{"compound": "ZrGeO3", "space_group": "R-3", "method": "perturbation theory (r²SCAN+U)", "high-frequency dielectric constant used as input to AMSET": 4.6}
{"compound": "SrCaZnAs2", "space_group": "Cmc21", "method": "r²SCAN and r²SCAN+rVV10", "largest component of the Pockels tensor [pm/V]": 0.64, "largest EO figure of merit n³r [pm/V]": 16.9, "highest n³r normalized by the relative permittivity in the field direction [pm/V]": 0.99}
{"compound": "amorphous Si–Al–Sc–O (17.5 at.% Si, 15.7 at.% Al, 3.3 at.% Sc and 63.5 at.% O)", "method": "a learned potential", "mass density (ρ) [g cm⁻³]": 2.580, "atomic number density [atoms/nm³]": 74.730, "mean cation coordination number": 4.258}
{"compound": "PdSO3", "space_group": "P21/m", "system": "at T = 300 K", "method": "r²SCAN+rVV10", "wavenumber below which modes carry 50% of the heat in a polycrystal with 100 nm grains [cm⁻¹]": 66, "wavenumber below which modes carry 90% of the heat in a polycrystal with 100 nm grains [cm⁻¹]": 196}
{"compound": "YCoAl2", "space_group": "Cmcm", "system": "(010) surface, ending in Y over 2 Al", "method": "r²SCAN", "scalar surface stress ½ Tr f (positive if tensile) [N/m]": 0.3}
{"compound": "Gd4CoCd", "space_group": "F-43m", "method": "r²SCAN", "total magnetic moment per atom [μB per atom]": 0.00}
{"compound": "Ta3Mo2", "space_group": "I4/mmm", "method": "r²SCAN", "average volume of tantalum atoms by Bader partitioning [Å3]": 16.3, "average volume of molybdenum atoms by Bader partitioning [Å3]": 17.8}
{"compound": "CdZnTeSe", "space_group": "P3m1", "method": "HSE", "theoretical band-gap energy [eV]": 0.78}